Within DFT-r2SCAN, CaSiGeO5 (C2/c) is found to have an enthalpy of formation of -2.74 eV atom⁻¹. Within r2SCAN+rVV10, the rubidium copper mercury chloride Rb₃Cu₂HgCl₉ (P3̄m1, no. 164) is found to have a V/N of 24.3 Å³/atom. LaMg6Ge2 (P4/mmm) was studied in DFT-r2SCAN, where its G equals 35.8 GPa, its tensile modulus equals 87.4 GPa, its ν equals 0.22, its density equals 3.54 g/cm³, its bulk modulus of elasticity equals 52.2 GPa and its elastic anisotropy (universal index) equals 0.11. titanium nitride fluoride (TiNF) (Pmmn, no. 59) was studied in r2SCAN+rVV10, where its elastic modulus c11 equals 359 GPa, its elastic modulus c12 equals 98.3 GPa, its elastic modulus c13 equals 28.9 GPa, its elastic modulus c22 equals 345 GPa, its elastic modulus c23 equals 14.8 GPa and its elastic modulus c33 equals 58.3 GPa.